Computed values

| Crystal | Space group | Functional | Centroid of the Y-projected phonon DOS [cm⁻¹] | Centroid of the Sc-projected phonon DOS [cm⁻¹] | Centroid of the N-projected phonon DOS [cm⁻¹] |
|---|---|---|---|---|---|
| trigonal Y2ScN3 | No. 164 | DFT-r2SCAN | 197 | 239 | 423 |